First-principles data

| Formula | Symmetry | System | Functional | Remark | Calculated band gap [eV] | measured |
|---|---|---|---|---|---|---|
| Zn3InSi | P3 | - | DFT-r2SCAN | - | 0.00 | - |
| Ag6PbF12 | R-3 | - | DFT-HSE06 | - | 0.00 | - |
| C26H32N4O8Zn | P-1, no. 2 | - | DFT-HSE06 | - | 3.35 | - |
| C11H8Cl2CuN2O | P-1, no. 2 | - | DFT-HSE06 | - | 2.90 | - |
| Zn-Sn-Bi compound ZnSnBi2 | Fm-3m, no. 225 | - | DFT-HSE06 | - | 0.00 | - |
| BP | P6_3/mmc, no. 194 | - | rVV10 | - | 0.66 | BP (F-43m): band gap 2.02 eV |
| Ag2SiS3 | Cc, no. 9 | [010] axis strained uniaxially by -3% | HISS | - | 3.11 | - |
| cesium rubidium iodide (CsRb2I3) | P-3m1, no. 164 | - | DFT-HSE06 | - | 4.93 | - |
| Ba3PtZrSe2S4 | Cc, no. 9 | - | HSEsol | - | 2.33 | - |
| LaHTeS | Pm, no. 6 | - | MS1 | - | 2.31 | - |
| K6AsBi | P-6m2, no. 187 | (10-10) plane strained biaxially by +1%, remaining dimensions unchanged | DFT-HSE06 | - | 0.47 | - |
| wurtzite InN | P6_3mc, no. 186 | - | HSEsol | - | 0.74 | band gap 0.7 eV (300 K, direct) |
| sodium lead iodide (Na2Pb3I8) | C2/m, no. 12 | - | r²SCAN+rVV10 | - | 3.04 | - |
| Cs3KZn2F9 | P-3m1 | - | DFT-HSE06 | - | 0.00 | - |
| iron cobalt boride (FeCo10B3) | Fm-3m, no. 225 | - | DFT-r2SCAN | - | 0.00 | - |
| tetragonal NdVO4 | - | - | B3LYP | 4f levels left out | 4.81 | optical gap 3.72 eV (zircon, single crystal, 298 K, direct, from Urbach-edge fit, optical absorption) |
| Hf-Mo compound HfMo3 | P4/mmm, no. 123 | - | r²SCAN+SOC | - | 0.00 | - |
| platinum palladium silicide (PtPdSi) | Amm2, no. 38 | (010) facet, slab thickness = 9.3 Å | DFT-r2SCAN | - | 0.00 | - |
| Nb-Co-Ir compound Nb2CoIr5 | I4/mmm, no. 139 | - | DFT (LDA) | - | 0.00 | - |
| Y-Co-Pd compound Y3Co2Pd | P4/mmm, no. 123 | - | HISS | - | 0.00 | - |
| Fe-Co compound FeCo | Fd-3m, no. 227 | - | DFT-r2SCAN | - | 0.00 | FeCo (phase not stated): band gap 0 eV (metallic, no gap) |
| Hf-Ti compound Hf2Ti | Pnma, no. 62 | - | DFT-r2SCAN | - | 0.00 | - |
| spinel MnIn2O4 | - | - | DFT-HSE06 | - | 2.34 | - |
| CsRbTiBr6 | P312 | - | DFT-HSE06 | - | 2.89 | - |